Calculated properties

| Formula | Symmetry | System | Functional | Remark | Result | experiment |
|---|---|---|---|---|---|---|
| InAlBAs3 | Pm | Pm order with 56% unlike pairs | HSE06 | - | calculated band-gap energy 0.52 eV | - |
| intermetallic TiMnSn4 | No. 180 | - | r2SCAN, for the best-conducting or the mean polarisation | - | lowest plasmon resonance energy (max-conductivity or avg. polarization) 14.78 eV | - |
| GaPoCl | No. 58 | - | r2SCAN+rVV10 | - | electric field gradient V_zz at Cl 15.7 ×10²¹ V/m²; EFG asymmetry (Cl) 0.01; magnitude of the Cl quadrupole coupling constant 31.0 MHz; Cl NQR frequency ν_NQR (highest line) 15.5 MHz | - |
| cubic SrVO3 | Pm-3m | u: 4.2, j: 0.48, bands: r2scan, kelvin: 600 | r2SCAN+DMFT on the frontier bands at 600 K with U = 4.2 eV and J = 0.48 eV | - | instantaneous local magnetic moment along one axis from DMFT on the frontier bands 1.01 μB | - |
| P-3m1 AgScSe2(10-10) on Fd-3m C(111) | - | - | r2SCAN+rVV10 | - | smallest cross-interface atomic separation 1.97 Å | - |
| CaPdBi2 | P4/nmm | (001) surface | r²SCAN | - | vacuum work function 4.18 eV | - |
| intermetallic Hf6RhAl2 | No. 189 | - | r²SCAN | - | n(Hf 5d) per atom summed over filled states 3.0; hafnium 5d band centre (filled states only, Fermi level at zero) -1.70 eV; n(Rh 4d) per atom summed over filled states 8.2; rhodium 4d band centre (filled states only, Fermi level at zero) -3.38 eV; n(Al 3p) per atom summed over filled states 2.4; aluminum 3p band centre (filled states only, Fermi level at zero) -2.31 eV | - |
| intermetallic CaSc2Pd3 | No. 123 | - | r²SCAN | - | avg. Bader vol. (Ca) 14.1 Å^3; avg. Bader vol. (Sc) 10.8 Å^3; avg. Bader vol. (Pd) 26.4 Å^3 | - |
| intermetallic ScNbAl4 | No. 216 | - | r²SCAN | - | bulk modulus K 122 GPa | - |
| manganese aluminum silicide MnAl2Si | No. 194 | (10-12) facet | r²SCAN | - | surface energy 1.50 J/m^2 | - |
| RbTlB2Cl8 | No. 147 | - | r2SCAN+rVV10 | - | energy spacing of the two uppermost valence bands 0.02 eV | - |
| C16H16N2O | No. 2 | - | r2SCAN+rVV10 | - | E_above_hull 214 meV/atom; cohesive energy 4.98 eV atom⁻¹; mass per unit volume 1.40 g/cm^3 | - |
| intermetallic Mn2Ni9Ga | No. 123 | - | r²SCAN | - | relative change in magnetic moment per unit volumetric strain, (dM/M)/(dV/V) 0.77; bulk modulus 191 GPa | - |
| AuGeSb | No. 198 | - | PET-MAD-S 1.6 (machine-learned potential) | - | wavenumber of the lowest-lying optical phonon at the Brillouin zone centre (negative if imaginary) 60.07 cm⁻¹ | - |
| intermetallic MgHfZr | No. 107 | - | r²SCAN | - | formation enthalpy 0.01 eV atom⁻¹ | - |
| NaY(PO4)F | C2/m | Na vacancy, in the growth that favours it most | r2SCAN with HSE06 band edges | further charges may be stable | energy of defect formation with the Fermi level at the gap centre -0.73 eV | - |
| zinc niobium fluoride ZnNbF6 | No. 2 | - | r²SCAN | - | effective density of states in the valence band at 300 K 7e+20 cm^-3 | - |
| lithium calcium lead chloride Li2CaPbCl6 | No. 146 | - | r²SCAN | - | hole effective mass in the ab plane 3.2 m_e; m_h* (∥ c) 26 m_e | - |
| GeTa2O6 | No. 9 | Ge_{i}, in the growth regime where the defect forms most readily | r2SCAN with HSE06 band edges | further charges may be stable | charge-state +4 formation energy (E_F at the VB maximum) -4.65 eV; charge-state +3 formation energy (E_F at the VB maximum) -3.20 eV; charge-state +2 formation energy (E_F at the VB maximum) -1.81 eV; charge-state 0 formation energy (E_F at the VB maximum) 4.20 eV | - |
| rubidium sodium magnesium arsenide RbNaMg2As2 | No. 99 | - | MACE-MPA-0 (machine-learned potential) | - | wavenumber of the lowest-lying optical phonon at the Brillouin zone centre (negative if imaginary) 57.30 cm⁻¹ | - |
| intermetallic Sr3IrZn3 | No. 12 | - | r²SCAN | - | NN Ir–Zn separation 2.49 Å; shortest Zn–Zn bond length 2.65 Å; NN Sr–Zn separation 3.13 Å | - |
| yttrium platinum carbide Y6Pt2C | No. 12 | temperature: 300 | Boltzmann equation in the hybrid HSE06 | - | HSE06-BTE average phonon linewidth normalized by frequency at 300 K 2.45 %; ratio of coherences' conductivity κ_C to total lattice thermal conductivity at 300 K (Boltzmann equation, HSE06) 6.03 % | - |
| V5SiC2(001) surface | No. 140 | a half layer of Si termination above 2 V | r²SCAN | - | surface energy 3.03 J/m^2 | - |
| tetragonal TaO2(110)/wurtzite-derived Mg2PN3(100) | - | - | r2SCAN+rVV10 | this method failed a lab check: work of separation | interfacial work of separation 1.10 J/m^2 | - |
| intermetallic Ti3Bi(010) surface | No. 63 | - | r²SCAN | - | vacuum work function 3.93 eV | - |
| BeZnSi2P4 | I-4 | Si vacancy, site 2b at 0 0 0.5, in the growth that favours it most | r2SCAN with HSE06 band edges | further charges may be stable | charge-state -4 formation energy (E_F at the VB maximum) 10.56 eV | - |
| InGa2AsTe2Se | No. 25 | - | r2SCAN+rVV10 | - | calculated band-gap energy 0.67 eV | - |
| rutile-type RuO2(100)/cubic CaF2(110) | - | - | r2SCAN+rVV10 | - | smallest cross-interface atomic separation 2.02 Å; interface dipole barrier 1.95 eV | - |
| Cd3SeC3 | P-6m2 | on the lattice of Ca3SeC3 | HISS | - | near-Fermi-level density of states (DOS, window half-width ≈ 0.2 eV) 0.258 states/eV per atom | - |
| chalcopyrite LiInSe2 | - | - | r2SCAN+rVV10 | - | mass per unit volume 4.49 g/cm^3; ΔE vs. competing phases -55 meV/atom; cohesive energy 3.44 eV atom⁻¹ | LiInSe2 (orthorhombic, Pna21): density 4.47 g/cm³ |
| C18H17NO | P-1 | - | HSE06 | - | calculated minimum direct energy gap 4.38 eV; calculated E_g (with SOC) 4.32 eV | - |
| H2MnOCl2 | Pnma | - | HSE06 | - | calculated widest gap in the density of states around E_F 4.860 eV; calculated energy of the lowest unoccupied state relative to the highest occupied state 4.860 eV; max. atomic spin moment m_s 4.389 μB | - |